We ran GGA-PBEsol on Pb4MgS3Se2 (I4mm) and found that its unit cell volume is 508.1 Å³ and its number of formula units Z is 2.
We ran r²SCAN on SrFeSbO6 (#149) and found that its unit cell volume is 121.1 Å³ and its number of formula units Z is 1.